Computed values

With r²SCAN+rVV10, we obtain for Eu2LaNSn (P4/mmm) a hull distance of 0.0 meV per atom, a cohesive energy Ec of 4.62 eV atom⁻¹, a N(EF) of 0.62 per eV per atom, a bare electronic specific heat coefficient γ of 7.35 mJ/(mol K²), a crystal density of 7.46 g/cm3 and a formation energy E_f calculated with spin–orbit coupling (SOC) of -1.174 eV atom⁻¹.

With DFT (r2SCAN), we obtain for Mg2N2Sr (P-3m1) a 50 K vibrational entropy of 5.0 J/(mol K), a 100 K vibrational entropy of 21.5 J/(mol K), a 200 K vibrational entropy of 62.5 J/(mol K), a 298 K vibrational entropy of 99.0 J/(mol K), a 600 K vibrational entropy of 176.0 J/(mol K) and a 1000 K vibrational entropy of 237.5 J/(mol K).

With PBEsol+DMFT, we obtain for B2Rh3Sc (P6/mmm) an electronic specific-heat coefficient γ of 5.370 mJ/(mol K²).

Calculations on LiO6RuSr3 (R-3c) with DFT (r2SCAN) yield a constant-volume heat capacity (Cv, 50 K) of 37 J/(mol K), a constant-volume heat capacity (Cv, 100 K) of 107 J/(mol K), a constant-volume heat capacity (Cv, 200 K) of 189 J/(mol K), a constant-volume heat capacity (Cv, 298 K) of 227 J/(mol K), a constant-volume heat capacity (Cv, 600 K) of 261 J/(mol K) and a constant-volume heat capacity (Cv, 1000 K) of 270 J/(mol K).

With PBEsol+DMFT, we obtain for AuPtTi (P4/nmm) an electronic specific-heat coefficient γ of 3.447 mJ/(mol K²).

With PBEsol+DMFT, we obtain for Al2Mo (Pmmn) an electronic specific-heat coefficient γ of 2.733 mJ/(mol K²).

With DFT (r2SCAN), we obtain for CFe5Si (Cmc21) a hull distance of 68 meV per atom, a cohesive energy Ec of 5.15 eV atom⁻¹, a N(EF) of 0.48 per eV per atom, a bare electronic specific heat coefficient γ of 7.84 mJ/(mol K²) and a crystal density of 7.21 g/cm3.

With a learned potential, harmonic, on a structure that the potential relaxed and DFT didn't, we obtain for MgOSc3 (Pm-3m) (element: Sc) an edge ratio ν_high/ν_low of the lowest-lying vibrational band gap predicted by an ML potential (1 for a gapless spectrum) of 1.1, a zero-point energy from a machine-learned potential of 44.7 meV per atom, a vibrational contribution to the entropy at T = 298 K (ML potential) of 122.5 J/(mol K), a Sc phonon band center (MLIP) of 201 cm⁻¹ and a one-dimensional root-mean-square displacement of scandium at 298 K (MLIP) of 0.078 Å.